DFT results

With r2SCAN+U, we obtain for cobalt(III) oxide in P-1, No. 2 a cell volume (Z = 2) of 91.90 Å³ and a volume per atom of 9.190 Å³.
With r2SCAN, we obtain for palladium oxide in P6<sub>3</sub>mc, No. 186 a unit-cell volume of 49.24 Å³ and a number of atoms in the cell of 4.
Calculations on ordered LaAl<sub>0.25</sub>Ga<sub>0.75</sub>O<sub>3</sub> in R-3, No. 148 with PBEsol yield a conventional cell volume (hexagonal axes) of 689.3 Å³, a number of atoms in the cell of 60 and a volume per atom of 11.49 Å³.
With PBEsol, we obtain for δ-AuSn in P6<sub>3</sub>/mmc, No. 194 a unit cell volume (Z = 2) of 90.22 Å³.
Calculations on Pt<sub>4</sub>SeS<sub>3</sub> in P2, No. 3 with r2SCAN yield a unit cell volume of 285.8 Å³, a number of formula units Z of 2 and a volume per atom of 17.86 Å³.
With PBEsol+SOC, we obtain for TaPt in P4/mmm, No. 123 a volume of the unit cell (Z = 1) of 31.73 Å³ and a volume per atom of 15.87 Å³.
Calculations on Sr2SCl2 in P-3m1 with r2SCAN+D3(BJ) yield a volume of the unit cell (Z = 1) of 141.3 Å³ and a volume per atom of 28.25 Å³.
With r2SCAN, we obtain for Y<sub>3</sub>SeS<sub>2</sub>F<sub>3</sub> in R32, No. 155 a cell volume V (hexagonal axes) of 468.2 Å³ and a number of formula units Z of 3.
Calculations on Hf<sub>2</sub>ZnN in C2/m, No. 12 with HSE12s yield a volume of the conventional unit cell of 125.1 Å³, a number of formula units Z of 2 and a volume per atom of 15.64 Å³.
Calculations on Sr<sub>4</sub>As in Pm-3m, No. 221 with WC yield a unit cell volume (5 atoms) of 217.0 Å³.
With PET-OMAD-S (machine-learned potential), we obtain for NbWB<sub>2</sub> in Amm2, No. 38 a unit cell volume of 85.59 Å³ and a number of atoms in the cell of 8.
Calculations on ScTiCo<sub>8</sub>Au<sub>2</sub> in P-4m2, No. 115 with r2SCAN (remark: doubtful) yield a volume of the unit cell of 156.2 Å³ and a number of atoms in the cell of 12.
With LDA, we obtain for Ru<sub>2</sub>CoCuAl<sub>2</sub> in P2/m, No. 10 (remark: doubtful) a unit cell volume (6 atoms) of 72.85 Å³.
Calculations on In5GaNP4As in R3 with LC-ωPBE yield a cell volume V (hexagonal axes, Z = 3) of 794.6 Å³.
With GFN1-xTB (tight binding), we obtain for In<sub>2</sub>GaAlN<sub>4</sub> in Pm, No. 6 a cell volume V of 117.7 Å³, a number of formula units Z of 1 and a volume per atom of 14.71 Å³.
With r2SCAN+D4, we obtain for TiSeCl in Pnma, No. 62 a unit cell volume (Z = 4) of 266.5 Å³.
Calculations on thortveitite-type indium germanate with r2SCAN yield a unit cell volume of 285.3 Å³ and a number of atoms in the cell of 22.
Calculations on sodium orthovanadate in P-43m, No. 215 with PET-OMat-S (machine-learned potential) yield a cell volume of 123.3 Å³, a number of formula units Z of 1 and a volume per atom of 15.42 Å³.
With GFN1-xTB (tight binding), we obtain for In<sub>4</sub>NP<sub>2</sub>As in R3m, No. 160 a unit cell volume (hexagonal axes, Z = 3) of 586.3 Å³.
With r2SCAN+rVV10, we obtain for Ti<sub>3</sub>TaC<sub>3</sub>O<sub>2</sub> in P3m1, No. 156 a volume of the conventional unit cell of 97.56 Å³ and a number of formula units Z of 1.
With r2SCAN+D3(BJ)-ATM, we obtain for orthorhombic perovskite strontium stannate in Pnma, No. 62 a unit cell volume (Z = 4) of 263.4 Å³.
Calculations on Sc<sub>2</sub>Te in I4/mmm, No. 139 with PET-OMat-S (machine-learned potential) yield a unit-cell volume of 274.5 Å³ and a number of atoms in the cell of 12.
With HSE06, we obtain for HfSe2S in P21/m a unit cell volume of 192.6 Å³ and a number of formula units Z of 2.
Calculations on La<sub>3</sub>Tl in Pm-3m, No. 221 with SevenNet-l3i5 (machine-learned potential) yield a cell volume (4 atoms) of 131.7 Å³.